Computed values

crystal, theory, heat of fusion by a potential corrected by DFT [kJ/mol], solid-to-liquid volume change predicted by a DFT-corrected ML potential [%], melting temperature Tm [K]
double perovskite NdO6RuSr2, "PET-OMat corrected by r2SCAN, by thermodynamic integration", 214, 18.0, 1951